DFT results

BiPTe (space group Pnma, No. 62) by DFT (r2SCAN) → N(E) within ~0.4 eV of E<sub>F</sub> 0.165 states/eV per atom, G<sub>VRH</sub> 17.95 GPa, E<sub>Hill</sub> 42.40 GPa, ν<sub>VRH</sub> 0.181, aggregate compressional wave velocity V<sub>P</sub> 2.601 km/s, polycrystalline shear wave velocity 1.623 km/s
Ni<sub>5</sub>PdB<sub>6</sub> (space group Cm, No. 8) by r2SCAN+rVV10 → N(E) within ~0.4 eV of E<sub>F</sub> 0.273 states/eV per atom
Y<sub>2</sub>Sc<sub>6</sub>O (space group Fm-3m, No. 225), hafnium atom occupying an yttrium lattice site (HfY), sublattice concentration 1/8 by DFT (LDA) → N(E) within ~0.4 eV of E<sub>F</sub> 1.469 states/eV per atom
Ti6Ga2C (space group Fm-3m), Al substituting for Ga, 1 in 8 by HISS → N(E) within ~0.4 eV of E<sub>F</sub> 0.418 states/eV per atom, electron spin polarization in an energy window around E<sub>F</sub> -5.56 %, total magnetic moment per cell 27.03 μ_B, max. atomic spin moment m<sub>s</sub> 0.803 μ_B
Hf<sub>2</sub>Ge (space group I4/mcm, No. 140), calcium atom occupying a hafnium lattice site (CaHf), sublattice concentration 1/16 by DFT (PBEsol) → N(E) within ~0.4 eV of E<sub>F</sub> 0.596 states/eV per atom
PtAu<sub>3</sub>In<sub>2</sub> (space group C2/m, No. 12) by r2SCAN-L → N(E) within ~0.4 eV of E<sub>F</sub> 0.331 states/eV per atom
TaW<sub>3</sub>Mo<sub>4</sub> (space group P2/m, No. 10) by DFT (PBEsol) → N(E) within ~0.4 eV of E<sub>F</sub> 0.501 states/eV per atom, G<sub>VRH</sub> 134.1 GPa, E<sub>Hill</sub> 348.2 GPa, maximum phonon frequency at Γ (simulation cell) 263.9 cm-1, ν<sub>VRH</sub> 0.298, aggregate compressional wave velocity V<sub>P</sub> 5.623 km/s
NbPtSi (space group Pnma, No. 62), zinc atom occupying a platinum lattice site (ZnPt), sublattice concentration 1/8 by hybrid DFT (HSE06) → N(E) within ~0.4 eV of E<sub>F</sub> 0.360 states/eV per atom
Sn<sub>3</sub>Si<sub>5</sub>C<sub>3</sub>Ge<sub>5</sub> (space group Pm, No. 6), antimony atom occupying a germanium lattice site (SbGe) (site 1 of 5), sublattice concentration 1/10 by HISS → N(E) within ~0.4 eV of E<sub>F</sub> 0.107 states/eV per atom
CdSc4Zr (space group P4/mmm) by DFT (PBEsol) → N(E) within ~0.4 eV of E<sub>F</sub> 1.375 states/eV per atom, maximum phonon frequency at Γ (simulation cell) 221.4 cm-1
Ge<sub>3</sub>P<sub>4</sub> (space group Fd-3m, No. 227) by hybrid DFT (HSE06) → N(E) within ~0.4 eV of E<sub>F</sub> 0.379 states/eV per atom
Ta2Zr3VN6 (space group P-6m2) by DFT (LDA) → N(E) within ~0.4 eV of E<sub>F</sub> 0.414 states/eV per atom
La2HfRh4Ge3 (space group P-4m2), neutral Hf-on-Rh antisite (site 2 of 3), 30-atom cell by HSEsol → N(E) within ~0.4 eV of E<sub>F</sub> 0.479 states/eV per atom
RePd<sub>12</sub> (space group Im-3, No. 204) by r2SCAN-L → N(E) within ~0.4 eV of E<sub>F</sub> 1.252 states/eV per atom
MoSi2-type Au<sub>2</sub>Al by r2SCAN+SOC → N(E) within ~0.4 eV of E<sub>F</sub> 0.225 states/eV per atom
Sc3Cu2Ga9 (space group C2/m) by DFT (PBEsol) → N(E) within ~0.4 eV of E<sub>F</sub> 0.342 states/eV per atom